ordered Cu2Sn0.5Si0.5SeTe2 in Cm, #8 was studied in PET-OMAD-S (machine-learned potential), where its compression modulus equals 58 GPa. V2O5 in C2/m, #12 was studied in r2SCAN+rVV10, where its first-neighbor distance r(V–O) equals 1.58 Å. ThNI in P4/nmm was studied in r2SCAN+rVV10 shifted to the HSE06 gap, where its ordinary-ray index of refraction at a wavelength of 589 nm equals 2.51 and its index of refraction for c-polarized light (589 nm) equals 2.39. Within r2SCAN+rVV10, BaSr2Bi2 in P-3m1, #164 (at 600 K) is found to have a heat-carrier mean free path (median) of 12 nm, a median v_g (heat carriers) of 1.7 km s⁻¹ and a κ-weighted median phonon relaxation time of 6.5 ps. Within r2SCAN + spin-orbit coupling, holes in CdZnTe2 in P-4m2 is found to have a Seebeck coefficient (1e+18 cm⁻³ doping, 600 K) of 550 μV K⁻¹, a Seebeck coefficient (1e+19 cm⁻³ doping, 600 K) of 356 μV K⁻¹, a Seebeck coefficient (1e+20 cm⁻³ doping, 600 K) of 181 μV K⁻¹ and a Seebeck coefficient (1e+21 cm⁻³ doping, 600 K) of 61 μV K⁻¹. SrF2(111) on a hexagonal MoS2(0001) substrate was studied in r2SCAN+rVV10 with HSE06 band edges, where its valence band discontinuity ΔE_v (positive if higher in SrF2) equals -3.60 eV and its conduction band discontinuity ΔE_c (positive if higher in SrF2) equals 4.02 eV. Y5Rh2Bi in I4/mcm was studied in r²SCAN, where its volume per atom equals 25.9 A^3/atom. Within r2SCAN + spin-orbit coupling, holes in Li2MgBr4 in Cmmm is found to have a Seebeck coefficient (1e+18 cm⁻³ doping, 300 K) of 655 μV K⁻¹, a Seebeck coefficient (1e+19 cm⁻³ doping, 300 K) of 457 μV K⁻¹, a Seebeck coefficient (1e+20 cm⁻³ doping, 300 K) of 265 μV K⁻¹ and a Seebeck coefficient (1e+21 cm⁻³ doping, 300 K) of 102 μV K⁻¹. Within SCAN, HfVNi4Si4 in Cmmm, #65 (remark: doubtful: it includes the strain energy of another functional's geometry) is found to have a ΔE_f of -0.56 eV atom⁻¹. NiPdAs in P-62m, #189 was studied in r²SCAN, where its Drude plasma frequency equals 3.99 eV, its rms Fermi velocity ⟨v_F²⟩^(1/2) equals 3.69 ×10⁵ m/s, its electrical resistivity times electron MFP equals 12.8 ×10⁻¹⁶ Ω m², its lowest plasma frequency ω_p equals 3.94 eV, its largest principal plasma frequency equals 4.11 eV and its resistivity–mean free path product along the best axis equals 12.0 ×10⁻¹⁶ Ω m². Sr2YWO6 in C2/m, #12 was studied in r2SCAN+U, where its Pugh ratio (K/G) equals 2.42, its P-wave velocity V_P equals 5.98 km s⁻¹, its transverse acoustic velocity equals 3.09 km s⁻¹, its average sound velocity equals 3.46 km s⁻¹, its Debye temperature θ_D equals 427 K and its minimum lattice thermal conductivity κ_min equals 1.2 W m-1 K-1. Within r2SCAN+rVV10 shifted to the HSE06 gap, CsCdCmTe3 in Cmcm is found to have a n (E ∥ a, λ = 589 nm) of 2.95, a refractive index for 589 nm light polarised parallel to the b-axis of 2.68 and an index of refraction for c-polarized light (589 nm) of 2.94. Within r²SCAN, Mo2Mn4Ga3C3 in Cmcm, #63 is found to have a ΔE_f of -0.14 eV atom⁻¹. Within r²SCAN, BaAu2Al2 in I4/mmm, #139 is found to have a color coordinate L* of 86, an a* of -5, a yellowness (b*) of 17 and a chroma (C*_ab) of 17. Within r²SCAN, BaIrIn2(100) surface in Cmcm, #63 (terminated by BaIrIn2 over BaIrIn2) is found to have a WF of 3.40 eV. Within r²SCAN, HfOS in P2_13, #198 is found to have a total magnetic moment per atom of 0.00 μ_B/atom. Within r2SCAN with HSE06 band edges, Sn on In's site in InGa7O12 in P-1 is found to have a (+/0) level relative to the valence band maximum of 3.90 eV and a (+/0) level's depth below the conduction band minimum of 0.03 eV. Within r²SCAN, MnFeNi2B4(114) surface in Imm2, #44 is found to have a surface energy per unit area of 2.27 J/m^2. YTa3O9 in P21/m was studied in r2SCAN+rVV10, where its total magnetic moment per atom equals 0.00 μ_B/atom. The (110) surface of YNb2Ru3 in P4/mmm (8.9 Å film) was studied in HSE12, where its WF equals 4.12 eV. Within r²SCAN, Ti8Mo2NiPt in I4/mmm, #139 is found to have an a-axis length of 4.448 Å, a unit cell dimension c of 19.02 Å, a calculated density of 7.312 g/cm^3 and a nearest-neighbor distance averaged over all atoms of 2.688 Å. vacancy-ordered double perovskite Cs2PtCl6 was studied in r2SCAN+rVV10, where its Pugh ratio (K/G) equals 1.77, its P-wave velocity V_P equals 2.56 km s⁻¹, its transverse acoustic velocity equals 1.45 km s⁻¹, its average sound velocity equals 1.62 km s⁻¹, its Debye temperature θ_D equals 157 K and its minimum lattice thermal conductivity κ_min equals 0.32 W m-1 K-1. Within HSE06, TaPd in P4/nmm, #129 (+3% biaxial strain in the (001) plane) is found to have a volume per atom of 16.8 A^3/atom. Within r²SCAN, Gd3BiSn4O14 in R-3m is found to have an E_above_hull of 4 meV/atom, a cohesive energy of 5.56 eV atom⁻¹, a calculated density of 7.88 g/cm^3 and a formation energy per atom including spin-orbit coupling of -2.478 eV atom⁻¹. Bi2Ge2S5 in P-3m1, #164 was studied in r2SCAN+rVV10 (remark: has imaginary modes), where its min. phonon freq. (imag. as negative) equals -99 cm^-1 and its high-frequency edge of the phonon DOS equals 281 cm^-1. V2Te2O7F2 in P-1 was studied in r2SCAN+U+rVV10, where its fully spin-polarised energy range at the top of the valence band equals 1.36 eV and its energy separation between the spin-up and spin-down conduction band minima equals 0.50 eV. Within rVV10, TaNbPdTe6 in Cm, #8 is found to have a volume per atom of 28.4 A^3/atom. CaLaMnTiO6 in Pc, #7 was studied in r2SCAN+U, where its stiffness coefficient c11 equals 296 GPa, its stiffness coefficient c12 equals 133 GPa, its stiffness coefficient c13 equals 117 GPa, its stiffness coefficient c22 equals 256 GPa, its stiffness coefficient c23 equals 96.0 GPa and its stiffness coefficient c33 equals 340 GPa. Within r²SCAN, CeZn3 in Cmcm is found to have an E_above_hull of 7 meV/atom, a cohesive energy of 2.43 eV atom⁻¹ and a calculated density of 7.25 g/cm^3. The (001) surface of BiSc6S4 in Cmcm (ending in half a plane of Sc over S, Sc, S and Sc) was studied in r²SCAN, where its mean tensile surface stress (τ_11 + τ_22)/2 equals 0.2 N/m. PbSnF6 in R-3, #148 was studied in HSE06, where its computed band gap equals 5.95 eV. amorphous Si95Al5 oxynitride with 95% N was studied in r2SCAN+rVV10 (remark: a learned potential made the glass), where its mass density (ρ) equals 3.05 g/cm^3.